Sn<sub>2</sub>SSe [Amm2, #38]
functional: DFT-LDA
unit cell volume: 191.0 Å³
number of formula units Z: 2